DFT results

At the r2SCAN with HSE06's shift level, a-Ta17.1Si10.4Hf3O69.5 (remark: a learned potential made the glass) shows a calculated optical band gap (Tauc) of 4.944 eV and a refractive index n at λ = 633 nm of 1.891.

At the r2SCAN, of the electrons alone, at long wavelengths level, Li2ErCuBr6 (C2) shows a birefringence magnitude of 0.090 and an index of refraction (n) of 1.893.